DFT results

compound	symmetry	theory	result
ScGaO3	C2/c	r2SCAN	single-axis rms displacement u_rms (Sc, 0 K) 0.041 Å; single-axis rms displacement u_rms (Ga, 0 K) 0.036 Å; single-axis rms displacement u_rms (O, 0 K) 0.054 Å
Ni₃K₂F₈	C2/m	r2SCAN+U	single-axis rms displacement u_rms (K, 0 K) 0.059 Å; single-axis rms displacement u_rms (Ni, 0 K) 0.043 Å; single-axis rms displacement u_rms (F, 0 K) 0.063 Å
B2 ZnY	-	r2SCAN	single-axis rms displacement u_rms (Y, 0 K) 0.043 Å; single-axis rms displacement u_rms (Zn, 0 K) 0.052 Å
Bi₆SeO₁₂	R3̄	r2SCAN	single-axis rms displacement u_rms (Bi, 0 K) 0.032 Å; single-axis rms displacement u_rms (Se, 0 K) 0.035 Å; single-axis rms displacement u_rms (O, 0 K) 0.063 Å
BeZnTe₂	P4̄m2	r2SCAN+rVV10	single-axis rms displacement u_rms (Zn, 0 K) 0.047 Å; single-axis rms displacement u_rms (Be, 0 K) 0.072 Å; single-axis rms displacement u_rms (Te, 0 K) 0.038 Å
BaGeAs₂O₈	C2/m	r2SCAN	single-axis rms displacement u_rms (Ba, 0 K) 0.041 Å; single-axis rms displacement u_rms (Ge, 0 K) 0.035 Å; single-axis rms displacement u_rms (As, 0 K) 0.034 Å; single-axis rms displacement u_rms (O, 0 K) 0.059 Å
ThCs₂F₆	Immm	r2SCAN	single-axis rms displacement u_rms (Cs, 0 K) 0.047 Å; single-axis rms displacement u_rms (Th, 0 K) 0.032 Å; single-axis rms displacement u_rms (F, 0 K) 0.071 Å
A15 Cr₃Si	-	r2SCAN	single-axis rms displacement u_rms (Cr, 0 K) 0.036 Å; single-axis rms displacement u_rms (Si, 0 K) 0.043 Å
Ag2Nb4O11	Cc	r2SCAN	single-axis rms displacement u_rms (Ag, 0 K) 0.052 Å; single-axis rms displacement u_rms (Nb, 0 K) 0.035 Å; single-axis rms displacement u_rms (O, 0 K) 0.059 Å
CdLi₂GeS₄	Pmn2₁	r2SCAN	single-axis rms displacement u_rms (Li, 0 K) 0.092 Å; single-axis rms displacement u_rms (Cd, 0 K) 0.047 Å; single-axis rms displacement u_rms (Ge, 0 K) 0.042 Å; single-axis rms displacement u_rms (S, 0 K) 0.055 Å
MgP2	Pna21	r2SCAN	single-axis rms displacement u_rms (Mg, 0 K) 0.060 Å; single-axis rms displacement u_rms (P, 0 K) 0.053 Å
IrSnSe	P2₁/c	r2SCAN	single-axis rms displacement u_rms (Sn, 0 K) 0.033 Å; single-axis rms displacement u_rms (Ir, 0 K) 0.027 Å; single-axis rms displacement u_rms (Se, 0 K) 0.035 Å
TaFeBa₂O₆	Fm3̄m	r2SCAN+U	single-axis rms displacement u_rms (Ba, 0 K) 0.034 Å; single-axis rms displacement u_rms (Fe, 0 K) 0.039 Å; single-axis rms displacement u_rms (Ta, 0 K) 0.026 Å; single-axis rms displacement u_rms (O, 0 K) 0.057 Å
Zr6C3N2	C2/m	r2SCAN	single-axis rms displacement u_rms (Zr, 0 K) 0.031 Å; single-axis rms displacement u_rms (C, 0 K) 0.052 Å; single-axis rms displacement u_rms (N, 0 K) 0.052 Å
CuAl2-type Sn₂Fe	-	r2SCAN	single-axis rms displacement u_rms (Fe, 0 K) 0.043 Å; single-axis rms displacement u_rms (Sn, 0 K) 0.037 Å
FeBr₂·4H₂O	P2₁/c	r2SCAN+U+rVV10	single-axis rms displacement u_rms (Fe, 0 K) 0.053 Å; single-axis rms displacement u_rms (O, 0 K) 0.080 Å; single-axis rms displacement u_rms (H, 0 K) 0.159 Å; single-axis rms displacement u_rms (Br, 0 K) 0.054 Å
NaMo₂P₃O₁₂	C2	r2SCAN+U	single-axis rms displacement u_rms (Na, 0 K) 0.075 Å; single-axis rms displacement u_rms (Mo, 0 K) 0.032 Å; single-axis rms displacement u_rms (P, 0 K) 0.039 Å; single-axis rms displacement u_rms (O, 0 K) 0.062 Å
CoAuO2	P63/mmc	r2SCAN+U	single-axis rms displacement u_rms (Co, 0 K) 0.032 Å; single-axis rms displacement u_rms (Au, 0 K) 0.029 Å; single-axis rms displacement u_rms (O, 0 K) 0.047 Å
CuS₂C₂N₂	P1̄	r2SCAN+rVV10	single-axis rms displacement u_rms (Cu, 0 K) 0.056 Å; single-axis rms displacement u_rms (C, 0 K) 0.068 Å; single-axis rms displacement u_rms (N, 0 K) 0.075 Å; single-axis rms displacement u_rms (S, 0 K) 0.064 Å
Y₂OC₂N₄	C2/c	r2SCAN	single-axis rms displacement u_rms (Y, 0 K) 0.036 Å; single-axis rms displacement u_rms (C, 0 K) 0.055 Å; single-axis rms displacement u_rms (O, 0 K) 0.054 Å; single-axis rms displacement u_rms (N, 0 K) 0.060 Å